Calculated properties

NaCl-type yttrium monoselenide by PET-OMAD-S (machine-learned potential) -> unit cell volume 184.2 Å³, number of formula units Z 4, volume per atom 23.02 Å³
Nb3Al5As in C2 by PET-OMat-S (machine-learned potential) -> unit cell volume 300.3 Å³, number of atoms in the cell 18
Y3Th in Pm-3m by r2SCAN -> unit cell volume 131.2 Å³, number of atoms in the cell 4
Y4C2SeS in R3m by SevenNet-0 (machine-learned potential) -> unit cell volume (hexagonal axes) 953.7 Å³, number of formula units Z 6